Simulation summary

Crystal, Symmetry, Case, measured, Theory, Remark, Result
C8H18N3OP, P-1, -, -, r²SCAN+rVV10, -, calculated smallest direct gap 5.51 eV
Ti3SiC2(0001) (P63/mmc) deposited on SiS2(100) (Ibam), -, -, -, r²SCAN+rVV10 with HSE06 band edges, this method failed a lab check: a barrier's change between two metals on one substrate, n-type Schottky barrier 1.78 eV; p-type Schottky barrier 2.09 eV
wollastonite-type calcium metagermanate, -, H_i defect, -, "r²SCAN, against HSE06's band edges", -, "donor ionization energy 1.38 eV; acceptor ionization energy ΔE_A from the valence band edge 4.04 eV; distance of the deepest charge transition level from the closer band edge 1.38 eV; ΔE_form(H_i, q = +1, E_F = E_VBM) for a H2 gas reservoir -2.58 eV"
La2CoZnN, P4/mmm, -, -, r2SCAN meta-GGA, -, E_f -0.64 eV/atom
tetragonal barium triselenide, No. 113, free carriers (electrons), -, r²SCAN + spin-orbit coupling, -, "max. power factor/τ (Seebeck magnitude ≥ 100 μV/K, T = 300 K) 6.2 ×10¹⁰ W/(m K² s)"
orthorhombic Sr2CaP2, No. 72, "Li_Sr defect, in the growth limit that most favours this defect", -, r²SCAN+rVV10 with HSE06 band edges, -, formation energy with the Fermi level at midgap 1.54 eV
monoclinic Ga2Br4ICl, No. 8, -, -, MACE-MPA-0+D3(BJ) (machine-learned potential), without LO-TO splitting, ω_max(Γ) 253 cm^-1
tetragonal ZnCrN2, No. 122, -, -, r²SCAN + spin-orbit coupling, -, orbital magnetic moment of chromium with spins along c -0.019 μ_B; Cr orbital moment for magnetization along the a axis -0.023 μ_B
orthorhombic Ti3AlC, No. 63, "Vac_Ti[0] defect (15-fold site), 30-atom simulation cell, with respect to the elemental phases", -, HSE06 hybrid DFT, doubtful: it includes the strain energy of another functional's geometry, formation energy E_f 4.61 eV
rhombohedral lanthanum digermanide, No. 166, -, LaGe2 (phase not stated): resistivity 87 μΩ cm (298 K), r2SCAN meta-GGA, -, room-temperature resistivity 41.8 μΩ·cm
orthorhombic Sc3GeSe2, No. 71, -, -, HSE06 hybrid DFT, -, minimum optical phonon frequency ω_min at the Γ point (imaginary modes negative) 108.4 cm^-1
tetragonal AgCuHgSiS4, No. 82, Vac_Si defect, -, HSE06 hybrid DFT, -, (2-/4-) CTL above the VBM 1.23 eV; (2-/4-) CTL below the CBM 0.23 eV
Ag2HgGeS4, I-42m, -, -, r2SCAN meta-GGA, -, bulk modulus K 61 GPa
tetragonal Sr2Ca2As2O, No. 139, T = 300 K, -, r²SCAN+rVV10, -, 50% thermal conductivity accumulation frequency at 100 nm grain size 79 cm^-1; 90% thermal conductivity accumulation frequency at 100 nm grain size 265 cm^-1
tetragonal CaLaZn, No. 107, -, -, DFT (PBEsol), -, a-axis length 3.608 Å; c-axis length 13.36 Å; ρ_calc 4.667 g/cm³; mean nearest-neighbor separation 3.129 Å
BaPd4Bi2, I4/mcm, -, -, r2SCAN meta-GGA, -, ω_p 4.19 eV; root-mean-square Fermi velocity 5.24 ×10⁵ m/s; ρ·λ 15.6 ×10⁻¹⁶ Ω m²; minimum plasma frequency 3.69 eV; maximum Drude plasma frequency 5.05 eV; resistivity–mean free path product along the best axis 10.3 ×10⁻¹⁶ Ω m²
GaAlF6, R-3, electrons, -, r²SCAN + spin-orbit coupling, -, maximum PF/τ at 300 K 3.2 ×10¹⁰ W/(m K² s); maximum PF/τ at 600 K 8.8 ×10¹⁰ W/(m K² s); maximum PF/τ at 900 K 16 ×10¹⁰ W/(m K² s)
monoclinic strontium dialuminate, No. 15, -, -, Boltzmann equation in r²SCAN, -, "Wigner coherence term as a fraction of the total lattice thermal conductivity at 300 K (r2SCAN, Boltzmann transport) 6.68 %; κ_L anisotropy (max/min) at 300 K from the r²SCAN phonon BTE 1.57; lattice thermal conductivity along the least conductive direction at 300 K (BTE, r2SCAN) 6.99 W/mK; mean relative phonon linewidth at 300 K (r2SCAN) 1.1 %; orientation-averaged phonon thermal conductivity at 300 K from r²SCAN Boltzmann transport calculations 8.36 W/mK"
a-Ta0.8Hf0.2O2.4/GaN interface, -, -, -, r²SCAN with hybrid band edges, a learned potential made the glass, VBO (barrier for holes) 1.297 eV
Mg3CdS4, I-42m, -, -, HSE06 hybrid DFT, -, calculated smallest direct gap 3.86 eV
PdPtCl6, C2/m, -, -, r²SCAN+rVV10 shifted to the HSE06 gap, -, static refractive index n(0) 2.58; electronic part of the relative permittivity (ε_el) 6.65; refractive index at a wavelength of 589 nm 3.11; double refraction at long wavelengths 0.404; birefringence at 589 nm 0.878; direct optical absorption onset E_onset at 1 μm⁻¹ 2.14 eV
cubic LaIrGe, No. 198, -, -, r2SCAN meta-GGA, -, 4s-projected electron count per Ge site in the occupied bands 1.4; barycentre of the filled part of the Ge 4s band referenced to the Fermi energy -9.05 eV; 4p-projected electron count per Ge site in the occupied bands 2.8; barycentre of the filled part of the Ge 4p band referenced to the Fermi energy -3.17 eV
triclinic C14H17N3S, No. 2, -, -, r²SCAN+rVV10, -, mean net atomic charge of C from Bader analysis 0.17 e; mean net atomic charge of H from Bader analysis 0.09 e; mean net atomic charge of N from Bader analysis -1.30 e; mean net atomic charge of S from Bader analysis -0.05 e
orthorhombic Ag2SnSe2S, No. 36, F_S defect, -, r²SCAN+rVV10 with HSE06 band edges, -, "zero-phonon line (ZPL) for hole capture at q = 0 0.50 eV; relaxation energy E_rel (hole capture, initial charge 0) 0.24 eV; average phonon energy ⟨ħω⟩ for hole trapping at a defect of charge 0 11 meV; lower bound on the HR factor for hole capture at charge 0 22.2; crossing-point barrier for nonradiative multiphonon hole capture by the center in charge state 0 0.07 eV"
CaRu2As2, I4/mmm, -, -, PBEsol+DMFT, -, calculated E_gap 0.00 eV
Si0.6B0.4O0.57N0.82 glass, -, -, -, r²SCAN+rVV10, a learned potential made the glass, volumetric mass density 2.499 g/cm³; modulus of elasticity 143.442 GPa; mean coordination of the cations 3.574; mean bond length 1.610 Å; energy of formation -1.645 eV/atom
TiFeRhGa, F-43m, at 600 K, -, r2SCAN meta-GGA, -, 50% thermal conductivity accumulation frequency at 100 nm grain size 125 cm^-1; 90% thermal conductivity accumulation frequency at 100 nm grain size 227 cm^-1
tetragonal Nb3Mo2, No. 139, -, -, PET-OMAD-S (machine-learned potential), -, bulk modulus K 188 GPa
orthorhombic Sr2Cu3InSn4, No. 21, "La_Sr defect, site fraction 1/6", -, MS0, -, electronic DOS in a window of about ±0.4 eV centered on the Fermi energy 0.302 states/eV per atom
rhombohedral Ca2HgZnSe4, No. 160, with the lattice vectors of Ca2HgZnS4, -, DFT (PBEsol), -, minimum optical phonon frequency ω_min at the Γ point (imaginary modes negative) -48.44 cm^-1
rhombohedral Ca2Rh3Pd, No. 166, with the lattice vectors of Ca2Rh3Ni, -, PET-OMat-S (machine-learned potential), -, minimum optical phonon frequency ω_min at the Γ point (imaginary modes negative) 92.91 cm^-1
tetragonal Co8Ir, No. 139, -, -, r2SCAN meta-GGA, -, elastic tensor component C11 395 GPa; elastic tensor component C12 77.4 GPa; elastic tensor component C13 174 GPa; elastic tensor component C33 279 GPa; elastic tensor component C44 158 GPa; elastic tensor component C66 55.9 GPa